With DFT-HSE06, we obtain for holes trapped by the film itself in La18.18Si18.18O63.64 glass (site average) (remark: this method failed its lab check; a learned potential made the glass) an effective Hubbard correlation energy U of the defect in the +1 charge state of -0.77 eV.

With DFT-HSE06, we obtain for carbon substituting for nitrogen (C(N)) in Si42.86N57.14 glass (at.%) (site average) (remark: this method failed its lab check in oxides; a learned potential made the glass) an effective Hubbard correlation energy U of the defect in the 0 charge state of -0.22 eV.

With DFT-HSE06, we obtain for titanium substituting for hafnium (Ti(Hf)) in La18.18Hf18.18O63.64 glass (site average) (remark: this method failed its lab check; a learned potential made the glass; only 3 of 6 sites gave a value) an effective Hubbard correlation energy U of the defect in the -1 charge state of 0.89 eV.